Pm-3m HfIr3(100) on P63mc MoN(10-10) / r²SCAN+rVV10 / work of separation: 5.00 J/m² / minimum atom–atom distance between film and substrate: 1.96 Å
MnNi3 [P63/mmc, #194], iron atom occupying a manganese lattice site, site fraction 1/6 / hybrid DFT (HSE06) (remark: doubtful: the cells may be in different spin or electronic states, so their differences needn't come from the stated change) / ΔE_sub: -0.37 eV
PbS [P63/mmc] / a learned potential, on slabs that it relaxed and DFT didn't / area-weighted surface energy of the Wulff shape (MLIP-relaxed slabs, no DFT relaxation): 0.43 J/m² / percentage area of the dominant form in the equilibrium habit, from slabs optimised with a machine-learned interatomic potential and not DFT: 53 % / flatness of the Wulff polyhedron based on surface slabs relaxed only with a machine-learned force field: 1 / equilibrium crystal shape (ECS) elongation from MLFF-relaxed slabs without DFT relaxation: 1.08 / sphericity Ψ of the Wulff construction from slabs optimized with a machine-learned interatomic potential and not with DFT: 0.96
KHgAs [P63/mmc, #194] / r²SCAN+rVV10 / partial DOS of Hg 5d states at EF per eV and Hg atom: 0.009 / partial DOS of As 4s states at EF per eV and As atom: 0.00 / partial DOS of As 4p states at EF per eV and As atom: 0.079
Zn2P2Se6 [C2/m, #12] / r²SCAN+rVV10 shifted to the HSE06 gap / long-wavelength limit of the optical refractive index n∞: 2.77 / electronic dielectric constant: 7.66 / real part of the complex refractive index at 589 nm: 3.01 / long-wavelength Δn: 0.487 / birefringence Δn at 589 nm: 0.641 / direct absorption onset at α = 1 μm⁻¹: 2.77 eV
FrNiI3 [P63/mmc, #194] / r²SCAN+U+rVV10 / per-atom electron population of the occupied Ni(3d) states: 8.5 / occupied Ni 3d band center relative to the valence band maximum: -3.74 eV / per-atom electron population of the occupied I(5p) states: 5.5 / occupied I 5p band center relative to the valence band maximum: -1.58 eV
Y(SeO3)F [P21/m, #11] / DFT (r2SCAN) / hole effective mass along [100]: 0.99 m₀ / effective hole mass along the ab-plane normal: 4.7 m₀ / hole mass along the b-axis: 14 m₀
B19 WIr [Pmma], +1.6% biaxial strain in the (001) plane, other dimensions held / r²SCAN+SOC / electronic density of states near the Fermi level (within about 0.2 eV): 0.607 states/eV per atom / average Fermi velocity: 5.253 10⁵ m/s / strain-induced change in total energy: 20.07 meV per atom / mean in-plane stress σ∥ (positive = tensile): 13.01 GPa
BaP2O6 [P21/c], at 600 K / DFT (r2SCAN) / thermal-conductivity-weighted median phonon group velocity: 1.8 km s⁻¹
La4Sb2N2Se [C2/m, #12] / r²SCAN+rVV10 / per-atom electron population of the occupied Sb(5p) states: 3.6 / antimony 5p band centre (filled states only, Fermi level at zero): -2.22 eV / per-atom electron population of the occupied N(2p) states: 3.8 / nitrogen 2p band centre (filled states only, Fermi level at zero): -2.46 eV / per-atom electron population of the occupied Se(4p) states: 4.6 / selenium 4p band centre (filled states only, Fermi level at zero): -3.66 eV
Y2Pd5Ga4 [Fmmm] / DFT (r2SCAN) / maximum ρλ over the transport axes: 22.2 ×10⁻¹⁶ Ω m²
BaW7O9 [P4/mmm] / hybrid DFT (HSE06) / mean atomic volume: 11.9 A^3/atom
SrGd2O4 [Fd-3m, #227], neutral vacancy on the oxygen sublattice, periodic cell with 28 atoms / hybrid DFT (HSE06) / theoretical max. energy gap near EF: 3.140 eV / theoretical E_LUMO − E_HOMO: 1.321 eV / total spin magnetic moment of the cell: 56 μB / largest single-site spin moment (m_max): 6.932 μB
NaAgCd2In2S6 [Pc], 2 + 2 superlattice / LAK (remark: doubtful: it includes the strain energy of another functional's geometry) / formation energy per atom: -0.93 eV atom⁻¹
tetragonal Pb3O4, r²SCAN-relaxed geometry / PBE0 / theoretical VBM–CBM gap: 2.77 eV [measured: band gap 2.1 eV (n-type)]
Cs2Li4Br5Cl [I-42m, #121] / HSE06+BSE / lowest direct exciton binding energy: 0.744 eV / energy of the first bright exciton: 5.079 eV / refractive index at 589 nm including excitonic effects: 1.836